Computed values

At the r2SCAN+rVV10 level, the Ra-Ti-Bi compound RaTi$_3$Bi$_5$ (P6/mmm, #191) shows a bulk modulus B$_0$ of 47 GPa. At the vdW-DF-cx level, α-Sr3(PO4)2 (R-3m) shows a cell parameter a of 5.372 Å and a lattice constant c of 19.785 Å. As measured, it has a = 5.389, c = 19.79 Å (rhombohedral, hexagonal axes). At the r2SCAN level, Ba3Ti3O6(BO3)2 (P-62m) shows a formation energy of -3.21 eV per atom. At the r2SCAN+rVV10 level, TlIn2GaSe4 (I222) shows a c-axis hole effective mass of 0.34 m_0, an effective mass of holes in the b direction of 0.35 m_0 and a m$_h$* (∥ a) of 2.9 m_0.